Q: What does hybrid DFT (HSE06) give for cubic Mn6AlGaN2 in Fm-3m (remark: another spin order may be lower)?
A: The total magnetic moment is 23.89 μB/formula unit.

Q: What does DFT (r2SCAN) give for trigonal CuNiTe2 in P-3m1?
A: The total magnetic moment is 0.00 μB/formula unit.

Q: What does hybrid DFT (HSE06) give for Nowotny–Juza LiCdP?
A: The total magnetic moment is 0.00 μB/formula unit.

Task: estimate the DFT (r2SCAN) result for ThCr4C4 in I4/m.
Answer: total magnetic moment 0.00 μB/formula unit

Task: estimate the r2SCAN+rVV10 result for cubic Tl5Br13 in F23.
Answer: total magnetic moment 0.00 μB/formula unit

Q: What does DFT-PBEsol give for LiCa2Ge3 in Pnnm?
A: The total magnetic moment is 0.00 μB/formula unit.

Task: estimate the DFT (r2SCAN) result for LiYS2 in R-3m.
Answer: total magnetic moment 0.00 μB/formula unit

Q: What does DFT-PBEsol give for CrAg3 in Pm-3m (remark: another spin order may be lower)?
A: The total magnetic moment is 4.50 μB/formula unit.

Q: What does DFT (LDA) give for orthorhombic CoFe in Cmmm?
A: The total magnetic moment is 4.32 μB/formula unit.

Task: estimate the DFT (LDA) result for Co10NiIr in P3m1 (remark: another spin order may be lower).
Answer: total magnetic moment 16.79 μB/formula unit

Q: What does DFT (r2SCAN) give for tetragonal LaMgPdSi2 in P4/nmm?
A: The total magnetic moment is 0.00 μB/formula unit.

Q: What does DFT (r2SCAN) give for orthorhombic Ca2LaRuO6 in Cmc2_1 (remark: the magnetic order is undecided)?
A: The total magnetic moment is 1.0 μB/formula unit.

Q: What does DFT (r2SCAN) give for triclinic CsK3Sn2Cl8 in P1?
A: The total magnetic moment is 0.00 μB/formula unit.

Task: estimate the DFT (r2SCAN) result for rhombohedral Rb3Rh2O6 in R-3.
Answer: total magnetic moment 3.00 μB/formula unit

Q: What does WC+U give for rhombohedral yttrium chromite in R-3c?
A: The total magnetic moment is 0.00 μB/formula unit.

Task: estimate the DFT (r2SCAN) result for trigonal Y4ZrSi3 in P-31m.
Answer: total magnetic moment 0.14 μB/formula unit